First-principles data

crystal & symmetry & theory & unit cell volume [Å³] & number of atoms in the cell \\
\hline
trigonal Y₂SiI₂ & No. 164 & DFT (r2SCAN) & 168.9 & 5 \\